With r2SCAN and r2SCAN+rVV10, we obtain for Ca6Te5 (C2/m, monoclinic) a high-frequency dielectric constant of 8.30, an ionic dielectric constant of 5.81, a real part of the refractive index of 2.88, a n_max − n_min of 0.038, a normal-incidence reflectivity from ε_∞ of 0.235 and an electronic part of the polarisability (α_el) of 62.8 Å³ per formula unit.
Calculations on InGa2 (Imma) with r²SCAN (remark: elastically unstable) yield a mass density of 6.66 g/cm³.
With r²SCAN, we obtain for ZrTaSi2As2 (P4mm) an ε_2^inter(3 eV) of 25 and an ε_2^inter(5 eV) of 17.
With HSE, we obtain for Mg on Hf's site next to Sr on Hf's site in monoclinic HfO2 (P21/c) (remark: the host may rearrange around Mg_Hf–Sr_Hf(-2)) a metastable charge-state transition level (2-/1-) referenced to the VBM of 1.08 eV, a metastable charge-state transition level (2-/1-) under the CBM of 4.61 eV, a metastable charge-state transition level (3-/2-) referenced to the VBM of 2.31 eV and a metastable charge-state transition level (3-/2-) under the CBM of 3.38 eV.
Calculations on amorphous lanthanum titanium silicon oxide (La0.39Ti0.37Si0.24O1.805) with r2SCAN+rVV10 (remark: a learned potential made the glass; this method failed its lab check; its conductivities tend to be low) yield a thermal conductivity at 600 K from Allen-Feldman theory of 0.867 W/(m K).
Calculations on Ba3Re2O9 (C2, monoclinic) with HSE yield a formation enthalpy of -2.3 eV atom⁻¹.
With r²SCAN, we obtain for La5O2NS4 (C2/m, monoclinic) (remark: without LO-TO splitting) a highest phonon wavenumber at q = 0 (without LO–TO splitting) of 514 cm^-1.
Calculations on ScMg3 (Fm-3m) with r²SCAN yield a σ_abs/V for a small spherical nanoparticle in water at λ = 400–700 nm of 20 μm²/μm³ and a σ_abs/V for a small spherical nanoparticle in water at λ = 700–1350 nm of 4.6 μm²/μm³.